Calculated properties

| Crystal | Space group | Method | Remark | Result |
|---|---|---|---|---|
| MoVSiGe | Pmm2 | HSE06 | doubtful: it relaxed to a cell whose proportions differ from the given one's by over 8% | conventional cell volume 114.9 Å³; number of atoms in the cell 8 |
| YSi2 | P6/mmm | r²SCAN | - | cell volume V 57.30 Å³; number of atoms in the cell 3 |
| VZn | P21/m | r²SCAN | - | cell volume V (Z = 6) 165.7 Å³ |
| YbNi2Ge2 | I4/mmm | PBEsol | - | cell volume 156.2 Å³; number of formula units Z 2 |
| Co<sub>3</sub>Li<sub>2</sub> | P4/nmm | r²SCAN | - | unit cell volume 136.0 Å³; number of formula units Z 2; volume per atom 13.60 Å³ |
| Co<sub>5</sub>Fe<sub>4</sub> | I4/mmm | EAM (force field) | - | cell volume (18 atoms) 203.8 Å³; volume per atom 11.32 Å³ |
| As<sub>2</sub>OS<sub>2</sub> | P4/nmm | HSE06+D3(BJ) | - | cell volume V 159.0 Å³; number of formula units Z 2 |
| Al<sub>2</sub>Mo<sub>3</sub>Nb<sub>3</sub> | R32 | SCAN | - | unit-cell volume (hexagonal axes, 24 atoms) 390.0 Å³; volume per atom 16.25 Å³ |
| TaTi<sub>2</sub>Si<sub>2</sub> | P4/mbm | r²SCAN | - | unit cell volume (10 atoms) 152.0 Å³ |
| Mn<sub>4</sub>Ni<sub>3</sub>MgO<sub>12</sub> | Im-3 | PBE+U | - | volume of the unit cell 386.4 Å³; number of atoms in the cell 40 |
| CuZrSc<sub>4</sub> | P4/mmm | vdW-DF2 | - | unit cell volume 136.2 Å³; number of atoms in the cell 6 |
| Ni<sub>4</sub>Rh | R-3m | PBEsol | - | unit cell volume (hexagonal axes) 168.7 Å³; number of atoms in the cell 15; volume per atom 11.25 Å³ |
| VTaHf | Imma | HISS+SOC | doubtful: the cells may be in different spin or electronic states, so their differences needn't come from the stated change | cell volume V (Z = 4) 221.4 Å³ |
| Zr<sub>6</sub>HfSc | P-6m2 | BEEF-vdW | - | unit cell volume (8 atoms) 186.6 Å³; volume per atom 23.33 Å³ |
| BiAg<sub>5</sub>Se<sub>6</sub> | C2/m | r²SCAN | - | cell volume (24 atoms) 546.0 Å³ |
| SbSeI | Pnma | SevenNet-0+D3(BJ) (machine-learned potential) | - | unit-cell volume (Z = 4) 373.3 Å³; volume per atom 31.11 Å³ |
| In<sub>4</sub>RbI<sub>5</sub> | I4/m | HSE06 | - | unit cell volume 903.4 Å³; number of atoms in the cell 20 |
| MnTaB | Pnma | r²SCAN | - | cell volume V (12 atoms) 135.7 Å³; volume per atom 11.31 Å³ |
| CdIrZn2 | I-4m2 | r2SCAN-L | - | cell volume (8 atoms) 124.0 Å³ |
| Co<sub>2</sub>Na<sub>7</sub>O<sub>6</sub> | C2/c | r2SCAN+U | - | unit cell volume (Z = 4) 850.2 Å³ |
| Au<sub>2</sub>BaSe<sub>2</sub> | Fmmm | r2SCAN+rVV10 | - | unit-cell volume (Z = 4) 521.6 Å³; volume per atom 26.08 Å³ |
| SnSc<sub>4</sub>SiO<sub>4</sub> | Cmmm | optPBE-vdW | - | unit-cell volume 334.8 Å³; number of formula units Z 2 |
| TlNaSe<sub>2</sub> | R-3m | PBEsol | - | unit cell volume (hexagonal axes, 12 atoms) 299.5 Å³ |
| Th<sub>7</sub>PbCs<sub>16</sub>Se<sub>24</sub> | Cm | HSE06 | - | conventional cell volume (96 atoms) 3703 Å³ |